{"compound": "PbPdIO6", "space_group": "C2", "method": "DFT (r2SCAN)", "magnetic moment per atom [μB per atom]": 0.0}
{"compound": "NiMnSb2", "space_group": "P-3m1", "method": "hybrid DFT (HSE06)", "remark": "not the ground state", "bulk modulus B_0 [GPa]": 77}
{"compound": "Nb4InC3", "space_group": "P63/mmc", "method": "DFT (r2SCAN)", "bare intraband plasma frequency ħω_p [eV]": 3.00, "unscreened plasma energy (minimum over polarisation directions) [eV]": 1.75, "lowest plasmon energy [eV]": 17.62, "solar absorptance at zero transmittance [%]": 44, "VLT (10 nm film) [%]": 13, "energy width ΔE of the hyperbolic window [eV]": 0.00}
{"compound": "melt-quenched amorphous (Ta2O5)0.673(Al2O3)0.145(ZrO2)0.182", "method": "r2SCAN+rVV10", "remark": "a learned potential made the glass", "harmonic heat capacity at 100 K [kJ/(kg K)]": 0.136, "harmonic heat capacity at 150 K [kJ/(kg K)]": 0.202, "harmonic heat capacity at 200 K [kJ/(kg K)]": 0.254, "harmonic heat capacity at 250 K [kJ/(kg K)]": 0.294, "harmonic heat capacity at 300 K [kJ/(kg K)]": 0.324, "harmonic heat capacity at 400 K [kJ/(kg K)]": 0.364}